First-principles data

Ga3AlN4 (gallium aluminum nitride) in Pm
functional: r2SCAN
percent change in lattice parameter a per 1% change in volume: 0.33
relative change in lattice constant b (%) for a volume expansion of 1%: 0.34
percentage change in lattice constant c for a volume change of 1%: 0.33

NbFe6Ge6 (niobium iron germanide) in P6/mmm
functional: r2SCAN
percent change in lattice parameter a per 1% change in volume: 0.33
percentage change in lattice constant c for a volume change of 1%: 0.33